First-principles data

rhombohedral GaVF₆ [R3̄, #148], +0.75% (0001) biaxial strain; HSE06; lowest optical-branch frequency at the BZ center (negative for an imaginary mode) 92.43 cm^-1
monoclinic AuPbCl₆ [C2/m, #12]; r²SCAN+rVV10; net magnetization 0.00 μB/atom
monoclinic Al₂Ni₃Co [P2/m, #10]; MS-B86bl; net magnetization 0.40 μB/atom
cubic AlAg₂Li [Fm3̄m, #225]; r2SCAN; lightness in the CIE L*a*b* color space 90; CIELAB a* (+ red, − green) 1; b* 41; colour coordinate C* (CIELAB) 41